| Compound | Symmetry | Theory | Remark | Result |
|---|---|---|---|---|
| Pa2CuAu3 | Fmmm, orthorhombic | r2SCAN meta-GGA | - | unit cell volume 964.3 Å³; number of atoms in the cell 48 |
| LuBi2Pa3O12 | C2/m, monoclinic | HSE06 hybrid DFT | - | unit cell volume 477.7 Å³; number of formula units Z 2 |
| Fe2SiO4 | Pnma | DFT (PBEsol) | - | unit cell volume (28 atoms) 289.2 Å³ |
| AgGaSe2 (AGSe) | P3m1, trigonal | r2SCAN meta-GGA | - | volume of the unit cell (Z = 1) 101.5 Å³ |
| PtZnAl4 | I422, tetragonal | PET-OMat-S (machine-learned potential) | - | conventional cell volume (Z = 2) 194.9 Å³ |
| WRu4Ag3 | I4/mmm, tetragonal | r2SCAN meta-GGA | - | unit cell volume (Z = 2) 241.6 Å³; volume per atom 15.10 Å³ |
| Ni4GeSi | P4/mmm | DFT (PBEsol) | - | volume of the conventional unit cell 75.49 Å³; number of formula units Z 1 |
| Zr4AlAs | P4/mcc, tetragonal | PET-OMAD-S (machine-learned potential) | - | unit cell volume 237.2 Å³; number of formula units Z 2 |
| Cr2MoO9 | Cmmm, orthorhombic | DFT (PBE) | - | cell volume V 327.1 Å³; number of atoms in the cell 24; volume per atom 13.63 Å³ |
| SmBO3 | Pnma | HSE06 hybrid DFT | - | cell volume V (Z = 4) 226.2 Å³ |
| KTiTaO5 | P21/m | r2SCAN meta-GGA | - | unit cell volume 239.7 Å³; number of atoms in the cell 16; volume per atom 14.98 Å³ |
| double perovskite strontium zinc tungstate | P21/c, monoclinic | DFT-LDA | - | unit cell volume 241.6 Å³; number of atoms in the cell 20 |
| C30H20 | P-1, triclinic | rVV10 | - | unit cell volume 964.2 Å³; number of atoms in the cell 100; volume per atom 9.642 Å³ |
| In7P5Te3 | R3m, rhombohedral | r²SCAN+rVV10 | - | unit cell volume (hexagonal axes, 45 atoms) 1285 Å³; volume per atom 28.56 Å³ |
| Ca2TiSn2O8 | C2/m | r²SCAN+rVV10 | - | unit cell volume (Z = 2) 342.2 Å³; volume per atom 13.16 Å³ |
| K2Sr2Si2O7 | P-3, trigonal | DFT (PBE) | - | unit-cell volume 231.7 Å³; number of atoms in the cell 13 |
| InGaAlN3 | P21, monoclinic | SevenNet-l3i5 (machine-learned potential) | - | conventional cell volume (12 atoms) 151.1 Å³ |
| Sr2CaAg6 | P6/mmm, hexagonal | r2SCAN meta-GGA | - | unit cell volume 229.1 Å³; number of atoms in the cell 9 |
| Cs4KHg3F12 | Im-3m, cubic | r2SCAN meta-GGA | - | unit cell volume 796.4 Å³; number of formula units Z 2 |
| Ag2Cu2O2(SeO3) | P-1, triclinic | r²SCAN+rVV10 | - | cell volume V 1045 Å³; number of atoms in the cell 80; volume per atom 13.06 Å³ |
| In7CrSi4F24 | P-43m, cubic | PBE0 | - | volume of the unit cell 618.1 Å³; number of formula units Z 1 |
| Mg8Si3GeO16 | Pm | rigid-ion Morse (force field) | - | volume of the conventional unit cell 300.6 Å³; number of atoms in the cell 28; volume per atom 10.74 Å³ |
| Fe3Ru2Pt4Ni3 | P2/m | DFT (PBEsol) | not the ground state | conventional cell volume 153.6 Å³; number of formula units Z 1 |
| Mg3AsCl3 | Pm | GAM | - | cell volume V (Z = 1) 209.2 Å³; volume per atom 29.89 Å³ |
| BaEuSn2O6 | Cmmm, orthorhombic | r2SCAN meta-GGA | - | cell volume V (20 atoms) 276.6 Å³ |
| cubic STO | - | rigid-ion Morse (force field) | - | unit cell volume (5 atoms) 60.36 Å³; volume per atom 12.07 Å³ |
| NbWMoNi | F-43m, cubic | r2SCAN meta-GGA | - | unit cell volume (16 atoms) 241.2 Å³ |
| rock salt rubidium chloride | - | vdW-DF3-opt2 | - | unit cell volume 279.0 Å³; number of formula units Z 4; volume per atom 34.88 Å³ |
| Ag2ZnSnSeS3 | Cm | r2SCAN meta-GGA | - | volume of the unit cell 378.9 Å³; number of formula units Z 2 |
| CdI2-type rhodium ditelluride | - | rVV10 | - | volume of the unit cell (Z = 1) 76.65 Å³ |
| HfPtS4 | C2/m, monoclinic | r²SCAN+D3(BJ) | - | unit cell volume (Z = 2) 250.3 Å³ |
| NiPd2Pt | P4mm, tetragonal | r2SCAN meta-GGA | - | volume of the unit cell 56.16 Å³; number of formula units Z 1; volume per atom 14.04 Å³ |